First-principles data

When CrRbS3V in P21/m is calculated with DFT-r2SCAN, the formation energy relative to the convex hull is 41 meV atom⁻¹, the E_coh is 4.17 eV per atom and the density is 3.62 g/cm3.
When KGeVS3 in P21/m is calculated with DFT-r2SCAN, the formation energy relative to the convex hull is 53 meV atom⁻¹, the E_coh is 4.07 eV per atom and the density is 3.14 g/cm3.
We ran r²SCAN+rVV10 on C9H25NOPbSi2 in P-1 and found that its formation energy relative to the convex hull is 122 meV atom⁻¹, its E_coh is 4.08 eV per atom, its density is 1.87 g/cm3 and its DFT+SOC formation energy is -0.271 eV per atom.
We ran r²SCAN+rVV10 on Yb(NO3)3 in P21/c and found that its formation energy relative to the convex hull is 0.0 meV atom⁻¹, its E_coh is 4.24 eV per atom, its density is 3.85 g/cm3 and its DFT+SOC formation energy is -0.993 eV per atom.
When BrIS2Zr in P-1 is calculated with r²SCAN+rVV10, the formation energy relative to the convex hull is 8 meV atom⁻¹, the E_coh is 4.26 eV per atom, the density is 4.22 g/cm3 and the DFT+SOC formation energy is -1.238 eV per atom.
When CeO4Pa in R-3m is calculated with DFT-r2SCAN, the formation energy relative to the convex hull is 0.0 meV atom⁻¹, the E_coh is 7.59 eV per atom, the density is 8.69 g/cm3 and the DFT+SOC formation energy is -3.982 eV per atom.
We ran r²SCAN+rVV10 on CsPaBr6 in R-3m and found that its formation energy relative to the convex hull is 63 meV atom⁻¹, its E_coh is 3.79 eV per atom, its density is 4.28 g/cm3 and its DFT+SOC formation energy is -1.737 eV per atom.
When Cl6CsGeV in P312 is calculated with r²SCAN+U+rVV10, the formation energy relative to the convex hull is 88 meV atom⁻¹ and the density is 2.73 g/cm3.
When BaSrYBiO6 in P222 is calculated with DFT-r2SCAN, the formation energy relative to the convex hull is 18 meV atom⁻¹, the E_coh is 5.38 eV per atom, the density is 6.66 g/cm3 and the DFT+SOC formation energy is -2.607 eV per atom.
When CuGeNd3Se7 in P63 is calculated with r²SCAN+rVV10 (remark: 4f levels left out), the formation energy relative to the convex hull is 0.0 meV atom⁻¹ and the density is 6.34 g/cm3. Measurements on it find a density of 6.403 g/cm³ (hexagonal, calculated from X-ray cell).
When CaCuS3Sc in Pnma is calculated with DFT-r2SCAN, the formation energy relative to the convex hull is 0.0 meV atom⁻¹, the E_coh is 4.96 eV per atom and the density is 3.57 g/cm3.
We ran r²SCAN+U on MnFeO(BO3) in Pnma and found that its formation energy relative to the convex hull is 10 meV atom⁻¹ and its density is 4.32 g/cm3.